Simulation summary

a Mg3 O2 Sc9(02-21) slab (space group P-3m1) was studied in r²SCAN, where its surface energy per unit area equals 1.26 J/m². a B2 Ir3 Sc1(10-10) slab (space group P6/mmm) was studied in r²SCAN, where its surface energy per unit area equals 2.30 J/m².